First-principles data

compound, symmetry, system, theory, remark, result
HfTa₅Si₄ (hafnium tantalum silicide), #83, -, optPBE-vdW, -, calculated E_gap 0.00 eV
Ti3PtGa2, P4/mmm, "(001) surface, ending in Ti over Ga, Ti and Pt", DFT (r2SCAN), -, electron work function 4.30 eV
In2 Si1 Te5, #2, spin polarisation off, r2SCAN+rVV10, -, calculated min. direct gap 1.04 eV
"Cmc21 BaMgF4(010) on Pm-3m BaSnO3(110), fit 2", -, -, r2SCAN+rVV10, -, work of separation per unit area 1.01 J m⁻²; shortest interatomic distance across the interface 2.05 Å; dipole potential step across the interface -0.106 eV
FeCoB2, Pmn21, -, DFT (r2SCAN), -, "lightness (L*) 79; CIELAB a* -1; CIE b* 7; CIE 1976 a,b chroma 7"
K2BaGeSe4, I-42m, -, r2SCAN+rVV10, -, E above hull 28 meV atom⁻¹; cohesive energy (E_coh) 3.71 eV per atom; crystallographic density Dx 4.23 g/cm³
Ca1 O8 P2 Rb3, #12, -, hybrid DFT (HSE06), -, calculated E_gap 0.70 eV
Hf1 S4 Te1, #12, -, r2SCAN+rVV10, has imaginary modes; without LO-TO splitting, highest-frequency Γ mode without LO–TO splitting 325 1/cm